[rev-vdW-DF2] tetragonal ScRuZn2 (I4/mmm, No. 139): unit cell volume (Z = 2) = 120.4 Å³
[SevenNet-l3i5 (machine-learned potential)] monoclinic ZrVSe4 (Pc, No. 7) (remark: doubtful: it relaxed to a cell whose proportions differ from the given one's by over 8%): unit cell volume (Z = 2) = 256.5 Å³
[r2SCAN+rVV10] triclinic C2H6K3O8P (P-1, No. 2): unit cell volume (40 atoms) = 474.8 Å³, volume per atom = 11.87 Å³
[r2SCAN+rVV10] hexagonal Sn2GeSi3C6 (P-62m, No. 189): unit cell volume (Z = 1) = 195.7 Å³
[DFT (r2SCAN)] orthorhombic Mn2FePt (Immm, No. 71): unit cell volume = 110.2 Å³, number of atoms in the cell = 8, volume per atom = 13.77 Å³
[DFT (r2SCAN)] trigonal K3Ca2Ni4Fe2O16 (P-3m1, No. 164): unit cell volume = 360.4 Å³, number of atoms in the cell = 27, volume per atom = 13.35 Å³
[r2SCAN+rVV10] cubic Pa2Os6B (Fm-3m, No. 225): unit cell volume (36 atoms) = 556.2 Å³, volume per atom = 15.45 Å³
[DFT-PBEsol] Ga4P3Sb (R3m): unit cell volume (hexagonal axes) = 529.6 Å³, number of atoms in the cell = 24
[B3LYP] monoclinic SrZn15O16 (Cm, No. 8): unit cell volume = 813.4 Å³, number of formula units Z = 2
[HSEsol] chalcopyrite MgGeAs2: unit cell volume = 386.6 Å³, number of atoms in the cell = 16
[DFT-PBEsol] hexagonal MgCuIn (P63/mmc, No. 194): unit cell volume (6 atoms) = 107.2 Å³
[rVV10] rhombohedral VS2H (R3m, No. 160): unit cell volume (hexagonal axes) = 163.2 Å³, number of formula units Z = 3, volume per atom = 13.60 Å³
[SevenNet-0 (machine-learned potential)] rhombohedral AgCu2Sn4 (R-3m, No. 166): unit cell volume (hexagonal axes) = 461.7 Å³, number of atoms in the cell = 21
[DFT (r2SCAN)] CdCrO4 (Cmcm): unit cell volume = 343.9 Å³, number of atoms in the cell = 24
[rVV10] trigonal Sn3WSe8 (P-3m1, No. 164): unit cell volume (12 atoms) = 314.8 Å³
[BEEF-vdW] Hf3S2SeTe3 (R3): unit cell volume (hexagonal axes) = 788.6 Å³, number of formula units Z = 3, volume per atom = 29.21 Å³
[DFT-PBE] orthorhombic Cs2NaGaAs2 (Ibam, No. 72): unit cell volume (Z = 4) = 791.5 Å³
[DFT-PBE] Y2AlBN4 (Cm): unit cell volume (16 atoms) = 214.4 Å³
[PET-OMat-S (machine-learned potential)] rhombohedral PtCoNi2 (R3m, No. 160): unit cell volume (hexagonal axes, 12 atoms) = 148.0 Å³
[MACE-MPA-0 (machine-learned potential)] triclinic Ge4HfSn2SiO16 (P1, No. 1): unit cell volume (Z = 1) = 438.6 Å³
[DFT (r2SCAN)] tetragonal Sc2CuSb4 (P-4m2, No. 115): unit cell volume (7 atoms) = 161.9 Å³
[r2SCAN+rVV10] α-CdSO4: unit cell volume = 143.8 Å³, number of atoms in the cell = 12, volume per atom = 11.98 Å³
[DFT (r2SCAN)] trigonal Ga2Al4O9 (P-3c1, No. 165): unit cell volume (Z = 2) = 266.1 Å³
[rev-vdW-DF2] orthorhombic SnPbSeTe (Pmn21, No. 31): unit cell volume = 248.9 Å³, number of formula units Z = 2
[DFT-PBEsol] monoclinic MgCdCuInSe4 (Cm, No. 8): unit cell volume (16 atoms) = 408.8 Å³
[r2SCAN+rVV10] monoclinic BiBeCl5 (P21/c, No. 14): unit cell volume = 703.4 Å³, number of atoms in the cell = 28
[r2SCAN+D3(BJ)] monoclinic In2AsP (Cm, No. 8): unit cell volume (16 atoms) = 427.4 Å³
[r2SCAN+rVV10] rhombohedral PbSnTe2 (R-3m, No. 166): unit cell volume (hexagonal axes, 12 atoms) = 395.6 Å³
[PET-OMat-S (machine-learned potential)] SrAl2Si2 (P-3m1): unit cell volume = 114.4 Å³, number of atoms in the cell = 5
[hybrid DFT (HSE06)] tetragonal Al3Mo2Cu (P4/mmm, No. 123): unit cell volume (6 atoms) = 89.30 Å³, volume per atom = 14.88 Å³
[r2SCAN+rVV10] orthorhombic PdGeAs2 (Pmc21, No. 26): unit cell volume = 622.4 Å³, number of formula units Z = 8
[hybrid DFT (HSE06)] hexagonal Ti5Si3 (P63/mcm, No. 193): unit cell volume = 242.4 Å³, number of formula units Z = 2